Calculated properties

potassium dithionate in #150 was studied in r2SCAN meta-GGA, where its unit cell volume (30 atoms) equals 521.4 Å³.
Ti2Ni2Sn in P42/mnm was studied in DFT (PBEsol), where its unit cell volume equals 288.6 Å³ and its number of atoms in the cell equals 20.
Within r2SCAN meta-GGA, CuAgCl6 in #148 is found to have a unit cell volume (hexagonal axes) of 539.0 Å³ and a number of atoms in the cell of 24.
Na3SbS4 in I-43m was studied in PBE+D3(BJ), where its unit cell volume equals 355.6 Å³ and its number of atoms in the cell equals 16.
InAuHf in #216 was studied in TM, where its unit cell volume equals 260.7 Å³ and its number of atoms in the cell equals 12.
Ta2ZrN in #129 was studied in DFT (PBEsol), where its unit cell volume equals 120.5 Å³ and its number of atoms in the cell equals 8.
Within HSE06 hybrid DFT, PbCl2F in #139 is found to have a unit cell volume of 521.4 Å³ and a number of formula units Z of 4.
Within optPBE-vdW, PdSnPt2Se8 in #2 is found to have a unit cell volume (12 atoms) of 279.1 Å³.